## monoclinic MgV₂O₆ (001)/rhombohedral Al₂O₃ (011̄2) interface
r2SCAN+rVV10 with HSE06 band edges results
valence-band edge of MgV₂O₆ above that of Al₂O₃: -0.57 eV
conduction-band edge of MgV₂O₆ above that of Al₂O₃: -4.78 eV

## Al₂Sr₂O₅ (Ima2, no. 46), vacancy on the oxygen sublattice (V_{O}), Wyck. 8c, x/a = 0.01, y/b = 0.75, z/c = 0.25
DD-RSH-CAM results
remark: further charges may be stable
double donor level (2+/+) above E_v: 4.28 eV
double donor level (2+/+) below E_c: 2.03 eV
donor level (+/0) above E_v: 4.96 eV
donor level (+/0) below E_c: 1.35 eV

## Ag₂FeLa₅(010) surface (Pbam, no. 55), thickness t = 12.2 Å
HSE06 results
theoretical E_g: 0.00 eV

## C6H5O7PSSn2 (P-1)
r2SCAN + spin-orbit coupling results
spin-splitting energy ΔE (VB): 0.00 meV
linear-in-k valence-band spin-splitting parameter: 0.00 eV Å
magnitude of the conduction-band spin splitting: 0.00 meV
spin-splitting coefficient α_CB: 0.00 eV Å

## Rh₃Co₃Nb₂ (Pmmm, no. 47)
r²SCAN results
elastic stiffness constant C44: 174 GPa
elastic stiffness constant C55: 148 GPa
elastic stiffness constant C66: 141 GPa

## BiBa₂RbO₅ (Immm, no. 71)
r²SCAN results
electron effective mass along a: 0.61 m_e
electron effective mass along [001]: 0.71 m_e
m_e* along b: 2.3 m_e

## Mg₂OS (Pmmn, no. 59)
r²SCAN results
minimum optical phonon frequency ω_min at the Γ point (imaginary modes negative): 118.9 cm⁻¹
mean κ_lat (T = 300 K): 9.020 W m⁻¹ K⁻¹
lattice thermal conductivity (κ_xx + κ_yy + κ_zz)/3 at 300 K with one isotope per element: 9.298 W m⁻¹ K⁻¹

## CoRuMnV (F4̄3m, no. 216)
LDA results
remark: doubtful: it includes the strain energy of another functional's geometry
ΔH_f: 0.02 eV atom⁻¹

## Cu15Nb2V3Se20 (P-42m)
r2SCAN shifted to the HSE06 gap results
theoretical E_onset − E_g: 0.48 eV
direct-transition absorption onset at α = 10 × 10⁴ cm⁻¹: 2.35 eV
coefficient of direct absorption for 589 nm light: 0.065 per μm
ideal solar conversion efficiency of a 0.5 micron thick PV cell without phonon-assisted absorption: 13.9 %

## ZnSrSb₂ (Pnma, no. 62)
r2SCAN+rVV10 results
theoretical E_g (with SOC): 0.00 eV

## ordered Ba₀.₅Sr₀.₅O (R3̄m, no. 166), holes
HSE06 + spin-orbit coupling results
maximum power factor per unit relaxation time (PF/τ) at 300 K: 49 ×10¹⁰ W/(m K² s)
maximum power factor per unit relaxation time (PF/τ) at 600 K: 96 ×10¹⁰ W/(m K² s)
maximum power factor per unit relaxation time (PF/τ) at 900 K: 110 ×10¹⁰ W/(m K² s)

## PdNi₆V (P4/mmm, no. 123)
r²SCAN results
Im ε_inter at ħω = 0.5 eV: 90
Im ε_inter at ħω = 0.75 eV: 79
Im ε_inter at ħω = 1 eV: 82
Im ε_inter at ħω = 1.25 eV: 71
Im ε_inter at ħω = 1.5 eV: 57
Im ε_inter at ħω = 2 eV: 32